DD-RSH-CAM with spin-orbit coupling run on LiPb3SiSe4Br3 (P63) finished: calculated DD-RSH-CAM minimum direct gap minus fundamental gap = 0.14 eV
DD-RSH-CAM with spin-orbit coupling run on stannite Cu2ZnSiTe4 (I-42m) finished: calculated DD-RSH-CAM minimum direct gap minus fundamental gap = 0.10 eV
DD-RSH-CAM with spin-orbit coupling run on orthorhombic BaLuHO2 (Imma) finished: calculated DD-RSH-CAM minimum direct gap minus fundamental gap = 0.58 eV
DD-RSH-CAM with spin-orbit coupling run on monoclinic Bi2Ga4S9 (P21/m) finished: calculated DD-RSH-CAM minimum direct gap minus fundamental gap = 0.02 eV
DD-RSH-CAM with spin-orbit coupling run on monoclinic NaCuAl2Te4 (C2/m) finished: calculated DD-RSH-CAM minimum direct gap minus fundamental gap = 0.00 eV
DD-RSH-CAM with spin-orbit coupling run on Rb3GeSe3 (C2/c) finished: calculated DD-RSH-CAM minimum direct gap minus fundamental gap = 0.01 eV